{"compound": "BeHg3Se4", "space_group": "I-42m, tetragonal", "method": "r2SCAN+rVV10", "remark": "may be too low, without LO-TO splitting", "maximum phonon frequency [cm-1]": 465}